Calculated properties

formula; system; functional; remark; result
amorphous AlN; Mg substitutional on Al (Mg_Al); HSE06; "this method failed its lab check in oxides; a learned potential made the glass; the carrier often lies away from the defect"; SD of the (0/-1) level above E_V over sites 0.25 eV
amorphous SiN₁.₃₃₃; F interstitial defect (Fᵢ); HSE06; "this method failed its lab check in oxides; a learned potential made the glass; the carrier often lies away from the defect"; SD of the (0/-1) level above E_V over sites 0.19 eV
amorphous In₂O₃; vanadium substitutional on In; HSE06; "this method failed its lab check; a learned potential made the glass; often metastable"; SD of the (+1/0) level above E_V over sites 0.43 eV
amorphous InGaZnO₄; In-on-Ga antisite defect (In_Ga); HSE06; "this method failed its lab check; a learned potential made the glass; only 2 of 6 sites gave a value"; SD of the (0/-2) level above E_V over sites 0.02 eV
amorphous SiO₂; Sb substitutional on Si (Sb_Si); HSE06; "this method failed its lab check; a learned potential made the glass; HSE06 spreads holes too much in silica"; "SD of the (+1/0) level above E_V over sites 0.43 eV; SD of the (0/-1) level above E_V over sites 0.59 eV; SD of the (+1/-1) level above E_V over sites 0.46 eV"
amorphous Si₄N₂O₅; H substitutional on N (H_N); HSE06; "this method failed its lab check in oxides; a learned potential made the glass; HSE06 spreads holes too much in silica"; SD of the (+2/+1) level above E_V over sites 0.62 eV
amorphous La₂O₃; Zn substitutional on La (Zn_La); HSE06; "this method failed its lab check; a learned potential made the glass"; SD of the (0/-1) level above E_V over sites 0.24 eV